Simulation summary

NbMo2Pt2Si6 in Cm was studied in r2SCAN meta-GGA, where its unit cell volume equals 317.7 Å³ and its number of formula units Z equals 2.
ScGeSe3 in Cmc21 was studied in r²SCAN+rVV10, where its unit cell volume (Z = 4) equals 478.7 Å³.
tetragonal NiPt$_4$Co in P4/mmm was studied in r2SCAN meta-GGA, where its unit cell volume (6 atoms) equals 83.60 Å³.
Within r2SCAN meta-GGA, trigonal Cu$_2$YLaSe$_4$ in P3m1 is found to have a unit cell volume (8 atoms) of 194.4 Å³.
Within MS-B86bl, Y6AlGaN2 in Fm-3m is found to have a unit cell volume of 868.7 Å³ and a number of atoms in the cell of 40.
cubic ordered AlAs$_{0.25}$P$_{0.75}$ in P-43m was studied in r2SCAN meta-GGA, where its unit cell volume equals 168.4 Å³ and its number of atoms in the cell equals 8.
Within r2SCAN meta-GGA, monoclinic Sn$_2$AuPtLa in P2$_1$/m is found to have a unit cell volume of 234.3 Å³, a number of formula units Z of 2 and a volume per atom of 23.43 Å³.
Within r²SCAN+D3(BJ), orthorhombic SrN$_6$ in Fddd is found to have a unit cell volume of 822.6 Å³, a number of formula units Z of 8 and a volume per atom of 14.69 Å³.
CaY2Se4 in I-42d was studied in DFT (PBE), where its unit cell volume equals 676.2 Å³ and its number of atoms in the cell equals 28.
tetragonal LiNaRb$_2$O$_2$ in P4/nmm was studied in r2SCAN meta-GGA, where its unit cell volume equals 197.9 Å³ and its number of formula units Z equals 2.
Ge-IV was studied in MACE-MPA-0 (machine-learned potential), where its unit cell volume equals 347.3 Å³ and its number of atoms in the cell equals 16.
NbAuAl in P63/mmc was studied in SevenNet-l3i5 (machine-learned potential), where its unit cell volume (6 atoms) equals 101.1 Å³.